{"formula": "Ac3Cu2AlO9", "sg": "P-3m1", "xc": "DFT-r2SCAN", "E_form [eV per atom]": -2.69}